Computed values

Heusler SnNbCo2, (110) surface, top layer SnNbCo2, then SnNbCo2; DFT-r2SCAN; E_surf: 1.70 J/m²
orthorhombic Sn2Au4Y3Si2 (Immm); DFT-r2SCAN; Vzz(Sn): 10.2 ×10²¹ V/m²; tin electric field gradient (EFG) asymmetry parameter: 0.59; Vzz(Si): 1.15 ×10²¹ V/m²